Calculated properties

compound & symmetry & case & method & result \\
\hline
tetragonal RbCuO (rubidium copper oxide) & I4/mmm & - & r2SCAN & strongest infrared line 604 cm-1; strongest infrared line's intensity 369 km/mol; total infrared intensity 511 km/mol; highest polar longitudinal frequency 635 cm-1 \\
orthorhombic ordered MgIn₀.₅Ga₂.₅ & Pbam & - & r2SCAN & quadrupole coupling size (In) 65.9 MHz; highest NQR line (In) 10.8 MHz \\
tetragonal intermetallic RhCu₂In & I-4m2 & lattice parameters set to RhZn₂In values & PBEsol & density of states within about 0.2 eV of the Fermi level 0.503 states/eV per atom; mean Fermi velocity 5.593 10⁵ m/s; Drude plasma energy (mean over directions) 5.497 eV; Drude plasma energy (in the basal plane) 4.864 eV; Drude plasma energy (along c) 6.581 eV; resistivity times mean free path, ρλ (mean over directions) 10.01 10⁻¹⁶ Ω m² \\
Y2MoO6 & P42/mnm & (100) surface, ending in O over 2 O, from the bulk band edges & r2SCAN & surface electron affinity 5.20 eV \\
tetragonal MnHfN₂ (manganese hafnium nitride) & I4₁/amd & - & r2SCAN & elastic constant (C11) 456 GPa; elastic constant (C12) 117 GPa; elastic constant (C13) 116 GPa; elastic constant (C33) 230 GPa; elastic constant (C44) 132 GPa; elastic constant (C66) 156 GPa \\
tetragonal CmPoBr & P4/nmm & - & HSE06 & computed least direct gap 0.66 eV \\
rhombohedral NbCu₃Te₃S & R3m & - & r2SCAN+rVV10 & volume 24.4 Å³/atom \\
cubic Sr₂Ta₂O₇ (strontium tantalum oxide) & Fd-3m & - & PBE0, of the electrons alone, at long wavelengths & birefringence 0.000; refractive index 2.046 \\
orthorhombic UOCl₂ & Pbam & - & HSE06 & sizes of the largest moments within atomic spheres (U) 1.69 μB \\
AgAuF4 & I4/mcm & (112) surface, ending in F over 2 F & r2SCAN & tensile surface stress averaged over directions 0.1 N/m \\
RbLaCu2F8 & I422 & - & r2SCAN & electron mass (in the ab plane) 34 m_e \\
rhombohedral Sr₂AsI & R-3m & - & HSE06 & formation energy -1.65 eV/atom \\
orthorhombic SrMn₃O₄ (strontium manganese oxide) & Cmmm & - & PBEsol+DMFT & largest lasting moment of a d shell in the paramagnet 4.768 μB; largest instantaneous moment of a d shell 4.792 μB \\
monoclinic MgMn₃CrO₈ (magnesium manganese chromium oxide) & C2/m & - & r2SCAN+U & magnetisation 0.59 T \\
tetragonal Cu₂MgO₄ (copper magnesium oxide) & I4₁/amd & - & r2SCAN & electron density of states mass 5.6 m_e; effective density of conduction states at 300 K 3.3e+20 per cm³; distance to the next conduction band 0.00 eV; hole mass 4.3 m_e; hole density of states mass 6.8 m_e; effective density of valence states at 300 K 4.4e+20 per cm³ \\
hexagonal intermetallic Sc₃Co₂Al₄ & P-6 & collinear AFM, moments changing sign from one (0001) plane to the next & PBEsol+SOC & density of states within about 0.2 eV of the Fermi level 0.672 states/eV per atom; largest spin moment on one atom 0.513 μB; largest orbital moment on one atom, in size 0.017 μB \\